Calculated properties

Compound; Space group; Theory; Magnetic moment per atom [μB/atom]
Ac2TcO4; I4/mmm, #139; r2SCAN+rVV10; 0.00
Ac2PtSi; Fm-3m, #225; r²SCAN; 0.00
NbO2Br2; P-1, #2; r2SCAN+D4; 0.00
BaPbF6; C2/m, #12; r2SCAN+rVV10; 0.00
Na2Tl; Immm, #71; r²SCAN; 0.00
Ti2PoO6; P-31m, #162; r²SCAN; 0.00
AcPdCu4; Cmmm; r²SCAN; 0.00
FeO(SO4); C2/c, #15; r²SCAN; 0.00
LaIrSiP; P4/nmm, #129; r²SCAN; 0.00
ScAu2Bi; P4/mmm, #123; r²SCAN; 0.00
NiMo2O6; Pbcn, #60; HSE06; 0.00
MnF3; R-3; r2SCAN+U+rVV10; 1.00
CaCu2Ge2; I4/mmm, #139; r²SCAN; 0.00
Ti2TaC3; P-3m1; r²SCAN; 0.00
KBi2O2F3; I4/mmm, #139; r²SCAN; 0.00
Th5P6; C2/m, #12; r²SCAN; 0.00